Computed values

SrZn2InSi (strontium zinc indium silicide) [C2] was studied in MACE-MPA-0 (machine-learned potential), where its conventional cell volume equals 218.8 Å³ and its number of formula units Z equals 2.
lime (calcia) was studied in DFT (r2SCAN), where its conventional cell volume (8 atoms) equals 110.2 Å³ and its volume per atom equals 13.78 Å³.
intermetallic Nb3Mo2Ru [P4/mmm] was studied in DFT-PBEsol, where its conventional cell volume (Z = 1) equals 96.21 Å³ and its volume per atom equals 16.04 Å³.
InBiTe2 (indium bismuth telluride) [R3m] was studied in rSCAN, where its conventional cell volume (hexagonal axes, Z = 3) equals 425.8 Å³ and its volume per atom equals 35.49 Å³.
Within DFT-PBEsol, Ba8AuIn2 [C2/m] is found to have a conventional cell volume of 915.5 Å³ and a number of formula units Z of 2.
Within DFT-PBE, cobalt aluminide [P213] is found to have a conventional cell volume (Z = 4) of 95.94 Å³.
Ba2Ga2SnGeSb6 [Pm] was studied in GAM, where its conventional cell volume equals 446.3 Å³ and its number of formula units Z equals 1.
intermetallic NiSn [P63/mmc] was studied in DFT-PBEsol, where its conventional cell volume (Z = 2) equals 67.02 Å³ and its volume per atom equals 16.76 Å³.
FHInN [Pmn21] was studied in HSE06+D3, where its conventional cell volume (8 atoms) equals 88.96 Å³.
Cl4HNa5 [I4/mmm] was studied in WC, where its conventional cell volume (Z = 2) equals 425.1 Å³.
Within PET-OMat-S (machine-learned potential), Hf3Zr2TiN6 [P2/m] is found to have a conventional cell volume (12 atoms) of 138.5 Å³.
Within DFT-PBEsol, intermetallic WCo4Al3 [I4/mmm] is found to have a conventional cell volume of 190.3 Å³ and a number of formula units Z of 2.
Within DFT (LDA), As3Cd6P [R-3m] is found to have a conventional cell volume (hexagonal axes) of 717.2 Å³, a number of formula units Z of 3 and a volume per atom of 23.91 Å³.
YCo4B (yttrium cobalt boride) [P6/mmm] was studied in DFT-PBEsol, where its conventional cell volume (Z = 2) equals 142.2 Å³.
Be2ZnAs2 (beryllium zinc arsenide) [P-421m] was studied in r²SCANh, where its conventional cell volume equals 157.0 Å³ and its number of formula units Z equals 2.
Within CHGNet 0.3.0 (machine-learned potential), TiRuO4 (titanium ruthenium oxide) [Cmmm] is found to have a conventional cell volume (12 atoms) of 131.6 Å³.
S2Se3Sn4 [Cm] was studied in DFT (r2SCAN), where its conventional cell volume equals 476.6 Å³, its number of atoms in the cell equals 18 and its volume per atom equals 26.48 Å³.
Nb3C [Pmmn] was studied in DFT (r2SCAN), where its conventional cell volume equals 122.3 Å³ and its number of formula units Z equals 2.
Within DFT (r2SCAN), Cu3AlIn2O6 (copper aluminum indium oxide) [C2/m] is found to have a conventional cell volume of 295.8 Å³ and a number of atoms in the cell of 24.
Within MACE-MPA-0 (machine-learned potential), MgMnSe2 (magnesium manganese selenide) [P4/mmm] (remark: not the ground state) is found to have a conventional cell volume of 246.7 Å³ and a number of formula units Z of 3.
intermetallic NbCo [Pm-3m] was studied in DFT-PBEsol, where its conventional cell volume equals 28.09 Å³ and its number of formula units Z equals 1.
Within SevenNet-0 (machine-learned potential), GeMg3Te4 [I-42m] is found to have a conventional cell volume of 565.2 Å³ and a number of formula units Z of 2.
Gd4C2NF [R-3m] was studied in DFT (r2SCAN), where its conventional cell volume (hexagonal axes, Z = 3) equals 401.3 Å³.
Hg2Cd3S4Se [I-4m2] was studied in hybrid DFT (HSE06), where its conventional cell volume equals 528.6 Å³ and its number of atoms in the cell equals 20.
Cd2S2SeZn [Imm2] was studied in SCAN+rVV10, where its conventional cell volume (12 atoms) equals 288.1 Å³.
C5MoSi4 [P3m1] was studied in DFT (r2SCAN), where its conventional cell volume equals 108.7 Å³ and its number of atoms in the cell equals 10.
AuSbAs [P3m1] was studied in mBEEF, where its conventional cell volume (Z = 1) equals 63.83 Å³.
Within DFT-PBEsol, InGaAl2Sb4 (indium gallium aluminum antimonide) [P222] is found to have a conventional cell volume of 191.2 Å³ and a number of formula units Z of 1.
Within DFT (r2SCAN), Ti4InGaC2 (titanium indium gallium carbide) [R-3m] is found to have a conventional cell volume (hexagonal axes, 24 atoms) of 343.4 Å³.
intermetallic ZrCuGa [P63/mmc] was studied in PET-OMat-S (machine-learned potential), where its conventional cell volume (6 atoms) equals 100.1 Å³.
Se2I [C2/m] was studied in rev-vdW-DF2, where its conventional cell volume equals 376.6 Å³, its number of formula units Z equals 4 and its volume per atom equals 31.39 Å³.
Within rev-vdW-DF2, Cl5La2Na2Sb [I4/mmm] is found to have a conventional cell volume (Z = 2) of 679.7 Å³ and a volume per atom of 33.98 Å³.